{"formula": "KMgAs", "sg": "P4/nmm", "case": "temperature: 300", "xc": "Boltzmann equation in PET-MAD, on a structure that the potential relaxed and DFT didn't", "share of the lattice thermal conductivity that is tunnelling between modes at 300 K by the Boltzmann equation in a learned potential [%]": 1.86, "share of the heat-carrying phonons' scattering that is by four-phonon collisions at 300 K by the Boltzmann equation in a learned potential [%]": 13.4, "free path beyond which half of the heat is carried at 300 K by the Boltzmann equation in a learned potential [nm]": 24.1, "lattice thermal conductivity along a at 300 K by the Boltzmann equation in a learned potential [W/(m K)]": 5.60, "lattice thermal conductivity along b at 300 K by the Boltzmann equation in a learned potential [W/(m K)]": 5.60, "lattice thermal conductivity along c at 300 K by the Boltzmann equation in a learned potential [W/(m K)]": 1.81}
{"formula": "tetragonal ZrNbMo2", "sg": "P4/mmm, no. 123", "xc": "r²SCAN", "elastic constant (C11) [GPa]": 280, "elastic constant (C12) [GPa]": 146, "elastic constant (C13) [GPa]": 127, "elastic constant (C33) [GPa]": 268, "elastic constant (C44) [GPa]": 24.3, "elastic constant (C66) [GPa]": 22.6}